With r2SCAN and r2SCAN+rVV10, we obtain for LiC5H3O2N4·2H2O (No. 1) (remark: signs depend on the cell's orientation) a Pockels coefficient r23 of 0.36 pm/V, a Pockels coefficient r52 of 0.32 pm/V, a Pockels coefficient r21 of 0.29 pm/V, a Pockels coefficient r31 of -0.25 pm/V, a Pockels coefficient r42 of -0.25 pm/V and a Pockels coefficient r13 of -0.02 pm/V.
With r²SCAN, we obtain for Zn3SeS2 (Cc) (remark: signs depend on the cell's orientation) a Pockels coefficient r23 of -1.14 pm/V, a Pockels coefficient r13 of -1.14 pm/V, a Pockels coefficient r31 of 0.01 pm/V and a Pockels coefficient r53 of 0.00 pm/V.
Calculations on NaGe3P3 (Pmc21) with r²SCAN (remark: signs depend on the cell's orientation) yield a Pockels coefficient r33 of 1.98 pm/V, a Pockels coefficient r13 of 0.74 pm/V, a Pockels coefficient r42 of -0.61 pm/V, a Pockels coefficient r51 of 0.48 pm/V and a Pockels coefficient r23 of -0.15 pm/V.
With r²SCAN, we obtain for PrP3O9 (praseodymium metaphosphate) (No. 20) (remark: signs depend on the cell's orientation) a Pockels coefficient r63 of -1.04 pm/V, a Pockels coefficient r41 of -0.49 pm/V and a Pockels coefficient r52 of -0.31 pm/V.
With r2SCAN and r2SCAN+rVV10, we obtain for Zn(IO3)(OH) (Cc) (remark: signs depend on the cell's orientation) a Pockels coefficient r42 of 4.33 pm/V, a Pockels coefficient r31 of -3.35 pm/V, a Pockels coefficient r23 of 3.16 pm/V, a Pockels coefficient r13 of 2.95 pm/V, a Pockels coefficient r33 of 2.67 pm/V and a Pockels coefficient r21 of -1.93 pm/V.
Calculations on Ga2AlAsSe3 (No. 8) with r2SCAN and r2SCAN+rVV10 (remark: signs depend on the cell's orientation) yield a Pockels coefficient r51 of -0.85 pm/V, a Pockels coefficient r21 of 0.80 pm/V, a Pockels coefficient r13 of -0.56 pm/V and a Pockels coefficient r62 of 0.50 pm/V.
Calculations on ordered In0.875Al0.125P (No. 216) with r2SCAN and r2SCAN+rVV10 (remark: signs depend on the cell's orientation) yield a Pockels coefficient r41 of 2.02 pm/V.
Calculations on BaB2S4 (No. 9) with r²SCAN (remark: signs depend on the cell's orientation) yield a Pockels coefficient r33 of -1.52 pm/V, a Pockels coefficient r31 of -1.05 pm/V, a Pockels coefficient r23 of 0.62 pm/V and a Pockels coefficient r42 of 0.19 pm/V.
With r²SCAN, we obtain for CuGaGeS4 (I-4) (remark: signs depend on the cell's orientation) a Pockels coefficient r41 of -2.59 pm/V, a Pockels coefficient r63 of -2.59 pm/V, a Pockels coefficient r13 of -0.59 pm/V and a Pockels coefficient r51 of -0.43 pm/V.
Calculations on BaSi7P10 (No. 1) with r²SCAN (remark: signs depend on the cell's orientation) yield a Pockels coefficient r11 of 3.75 pm/V, a Pockels coefficient r32 of 3.13 pm/V, a Pockels coefficient r43 of 2.96 pm/V, a Pockels coefficient r51 of -2.27 pm/V, a Pockels coefficient r13 of -2.26 pm/V and a Pockels coefficient r62 of -1.80 pm/V.
With r²SCAN, we obtain for Cd3BeS4 (No. 121) (remark: signs depend on the cell's orientation) a Pockels coefficient r41 of 2.47 pm/V and a Pockels coefficient r63 of 2.43 pm/V.
Calculations on CuAl5Te8 (No. 5) with r2SCAN and r2SCAN+rVV10 (remark: signs depend on the cell's orientation) yield a Pockels coefficient r63 of 0.01 pm/V and a Pockels coefficient r41 of 0.01 pm/V.
With r²SCAN, we obtain for SiPN3 (No. 4) (remark: signs depend on the cell's orientation) a Pockels coefficient r52 of 0.08 pm/V and a Pockels coefficient r63 of -0.06 pm/V.
Calculations on γ-lead tetragermanate with r²SCAN (remark: signs depend on the cell's orientation) yield a Pockels coefficient r32 of -1.10 pm/V and a Pockels coefficient r43 of -0.77 pm/V.
Calculations on ZnSiAsP (No. 9) with r²SCAN (remark: signs depend on the cell's orientation) yield a Pockels coefficient r53 of 0.17 pm/V, a Pockels coefficient r31 of 0.15 pm/V, a Pockels coefficient r62 of 0.15 pm/V and a Pockels coefficient r33 of -0.02 pm/V.
With r²SCAN, we obtain for ordered Ge0.3125Si0.6875 (No. 1) (remark: signs depend on the cell's orientation) a Pockels coefficient r33 of 0.02 pm/V, a Pockels coefficient r53 of 0.02 pm/V, a Pockels coefficient r31 of 0.02 pm/V, a Pockels coefficient r61 of 0.02 pm/V, a Pockels coefficient r12 of 0.01 pm/V and a Pockels coefficient r22 of -0.01 pm/V.